r2SCAN+U gives TiMnBa2O6 (R-3m, no. 166) (remark: without LO-TO splitting) a highest zone-center phonon of 735 cm⁻¹. PBEsol predicts that ZnAlCu2Mg8 (P422, no. 89) (remark: without LO-TO splitting) has a highest zone-center phonon of 301 cm⁻¹.